DFT results

According to DFT-r2SCAN, InGeF7 (P21) has an rms atomic displacement of indium per Cartesian direction at 298 K of 0.077 Å, an rms atomic displacement of germanium per Cartesian direction at 298 K of 0.072 Å and an rms atomic displacement of fluorine per Cartesian direction at 298 K of 0.110 Å.
At the r2SCAN+rVV10 level, rhombohedral CsNdTe2 (R-3m) shows an rms atomic displacement of cesium per Cartesian direction at 298 K of 0.148 Å, an rms atomic displacement of neodymium per Cartesian direction at 298 K of 0.110 Å and an rms atomic displacement of tellurium per Cartesian direction at 298 K of 0.112 Å.
At the r2SCAN+U level, trirutile Fe2TeO6 shows an rms atomic displacement of iron per Cartesian direction at 298 K of 0.063 Å, an rms atomic displacement of tellurium per Cartesian direction at 298 K of 0.050 Å and an rms atomic displacement of oxygen per Cartesian direction at 298 K of 0.072 Å.
According to r2SCAN+rVV10, monoclinic Y2Cl3 (C2/m) has an rms atomic displacement of yttrium per Cartesian direction at 298 K of 0.093 Å and an rms atomic displacement of chlorine per Cartesian direction at 298 K of 0.107 Å.
According to r2SCAN+rVV10, rhombohedral KErTe2 (R-3m) has an rms atomic displacement of potassium per Cartesian direction at 298 K of 0.137 Å, an rms atomic displacement of erbium per Cartesian direction at 298 K of 0.104 Å and an rms atomic displacement of tellurium per Cartesian direction at 298 K of 0.104 Å.
According to DFT-r2SCAN, monoclinic GdNbO4 (P2/c) has an rms atomic displacement of gadolinium per Cartesian direction at 298 K of 0.064 Å, an rms atomic displacement of niobium per Cartesian direction at 298 K of 0.059 Å and an rms atomic displacement of oxygen per Cartesian direction at 298 K of 0.079 Å.
According to DFT-r2SCAN, monoclinic Al2(Se2O5)(SeO3)2 (Pc) has an rms atomic displacement of aluminum per Cartesian direction at 298 K of 0.074 Å, an rms atomic displacement of selenium per Cartesian direction at 298 K of 0.080 Å and an rms atomic displacement of oxygen per Cartesian direction at 298 K of 0.098 Å.
At the DFT-r2SCAN level, orthorhombic CaMgAu (Pnma) shows an rms atomic displacement of calcium per Cartesian direction at 298 K of 0.109 Å, an rms atomic displacement of magnesium per Cartesian direction at 298 K of 0.110 Å and an rms atomic displacement of gold per Cartesian direction at 298 K of 0.107 Å.
At the r2SCAN+U level, monoclinic Ca3MnO4 (C2/m) shows an rms atomic displacement of calcium per Cartesian direction at 298 K of 0.070 Å, an rms atomic displacement of manganese per Cartesian direction at 298 K of 0.089 Å and an rms atomic displacement of oxygen per Cartesian direction at 298 K of 0.079 Å.
At the DFT-r2SCAN level, orthorhombic Pd9Si2 (Pnma) shows an rms atomic displacement of palladium per Cartesian direction at 298 K of 0.083 Å and an rms atomic displacement of silicon per Cartesian direction at 298 K of 0.093 Å.
According to r2SCAN+rVV10, monoclinic CuGeS3 (P21/m) has an rms atomic displacement of copper per Cartesian direction at 298 K of 0.129 Å, an rms atomic displacement of germanium per Cartesian direction at 298 K of 0.108 Å and an rms atomic displacement of sulfur per Cartesian direction at 298 K of 0.122 Å.
At the r2SCAN+rVV10 level, monoclinic Ba2GeP2 (P21/c) shows an rms atomic displacement of barium per Cartesian direction at 298 K of 0.104 Å, an rms atomic displacement of germanium per Cartesian direction at 298 K of 0.098 Å and an rms atomic displacement of phosphorus per Cartesian direction at 298 K of 0.104 Å.
According to DFT-r2SCAN, tetragonal Na5Eu4Si4O16F (I-4) has an rms atomic displacement of sodium per Cartesian direction at 298 K of 0.144 Å, an rms atomic displacement of europium per Cartesian direction at 298 K of 0.071 Å, an rms atomic displacement of silicon per Cartesian direction at 298 K of 0.070 Å, an rms atomic displacement of oxygen per Cartesian direction at 298 K of 0.101 Å and an rms atomic displacement of fluorine per Cartesian direction at 298 K of 0.117 Å.
At the DFT-r2SCAN level, tetragonal Cu2InO4 (I41/a) shows an rms atomic displacement of copper per Cartesian direction at 298 K of 0.065 Å, an rms atomic displacement of indium per Cartesian direction at 298 K of 0.069 Å and an rms atomic displacement of oxygen per Cartesian direction at 298 K of 0.075 Å.
According to DFT-r2SCAN, tetragonal Si2BP (I-42d) has an rms atomic displacement of silicon per Cartesian direction at 298 K of 0.065 Å, an rms atomic displacement of boron per Cartesian direction at 298 K of 0.068 Å and an rms atomic displacement of phosphorus per Cartesian direction at 298 K of 0.063 Å.
At the DFT-r2SCAN level, tetragonal Cu6Fe2SnS8 (P-4m2) shows an rms atomic displacement of copper per Cartesian direction at 298 K of 0.119 Å, an rms atomic displacement of iron per Cartesian direction at 298 K of 0.088 Å, an rms atomic displacement of tin per Cartesian direction at 298 K of 0.091 Å and an rms atomic displacement of sulfur per Cartesian direction at 298 K of 0.094 Å.